Computed values

GeNbS4 (C2/m) by r2SCAN => net magnetic moment 0.00 μB per atom
La4BiO4Br (C2/c) by r2SCAN => theoretical band gap 0.81 eV
Zn2SSe (P-4m2) by PBEsol (remark: without LO-TO splitting) => highest zone-center phonon frequency 286 cm⁻¹
Mg(BF4)I (P4_2/ncm) by the RPA on the volume (on PBEsol's orbitals) => volume by the RPA 17.20 Å³ per atom
RhPSe (P2_13) by HSE06 => theoretical least direct gap 2.13 eV
anti-CdCl2-type Y2C by r2SCAN => share of sunlight that a flat surface absorbs 62 %, plasmonic quality −ε1/ε2 at 633 nm 0.00, reflectance at 633 nm 38 %, transmittance of daylight through a film 10 nm thick 47 %, contrast of the reflectance between polarisations at 633 nm 6 points, ratio of the second-greatest to the greatest of the three principal plasma energies 1
HfZrS4 (C2/m), free-standing 2D crystal, 1L nanosheet by PBE+D3(BJ) => cleavage energy 0.40 J/m²
Li3Ge (Fm-3m), wavelength: 633, thickness: 10 by PBEsol => least plasma energy over polarisations 5.96 eV, ratio of the second-greatest to the greatest of the three principal plasma energies 1, width of the clear window above the lowest plasmon 0.75 eV, reflectance at 633 nm 74 %, plasmonic quality −ε1/ε2 at 633 nm 2.85, lightness L* 54